Crystal & Symmetry & Theory & Result \\
\hline
RhNaRb2I4Br2 & C2/m, #12 & PBEsol & unit cell volume (20 atoms) 744.8 Å³ \\
RuZr6As2 & P-62m, #189 & r2SCAN & unit cell volume 179.0 Å³; number of atoms in the cell 9 \\